First-principles data

[DFT-PBEsol] Ni8CoFe3 (P2/m, No. 10) (remark: another spin order may be lower): net magnetic moment = 14.70 μB/formula unit